Computed values

Calculations on Ca2SrF7 in No. 12 with DFT-r2SCAN yield a Néel temperature of 0.78 K, a T_MF of 1.8 K, a Curie-Weiss temperature θ_CW of -1.7 K, an energy width of the spin-wave spectrum of 0.99 meV and a largest spin-wave velocity of 0.51 km/s.